Compound & Symmetry & Functional & Result \\
\hline
CS$_2$ & No. 136 & PET-OMat-S+D3(BJ) (machine-learned potential) & unit cell volume 160.0 Å³; number of atoms in the cell 6 \\
Sc$_5$FeSb$_9$ & No. 85 & DFT (PBE) & unit cell volume (30 atoms) 717.9 Å³; volume per atom 23.93 Å³ \\
NbFe$_2$Pd$_6$ & No. 12 & r2SCAN meta-GGA & unit cell volume 263.7 Å³; number of atoms in the cell 18 \\
RbGd$_3$O$_4$F$_2$ & No. 11 & HSE06 hybrid DFT & unit cell volume 325.2 Å³; number of formula units Z 2; volume per atom 16.26 Å³ \\
KNa$_2$YCl$_6$ & No. 146 & DFT-LDA & unit cell volume (hexagonal axes, 30 atoms) 772.9 Å³; volume per atom 25.76 Å³ \\
CdHfN$_2$ & No. 166 & r2SCAN meta-GGA & unit cell volume (hexagonal axes, Z = 3) 178.5 Å³ \\
ZrAuGe$_2$ & No. 123 & r2SCAN meta-GGA & unit cell volume 71.55 Å³; number of atoms in the cell 4 \\
Ho$_7$PtI$_{12}$ & No. 148 & r²SCAN+rVV10 & unit cell volume (hexagonal axes, 60 atoms) 2143 Å³ \\
Hf$_3$TaSiGe & No. 39 & MS-PBEl & unit cell volume 430.7 Å³; number of atoms in the cell 24 \\
MgCdS$_2$ & No. 115 & BLYP & unit cell volume (8 atoms) 208.7 Å³ \\
BeAlAsTe & R3m & r2SCAN meta-GGA & unit cell volume (hexagonal axes, 12 atoms) 274.2 Å³; volume per atom 22.85 Å³ \\
Y$_3$GeOS & No. 11 & r2SCAN meta-GGA & unit cell volume 270.5 Å³; number of formula units Z 2; volume per atom 22.54 Å³ \\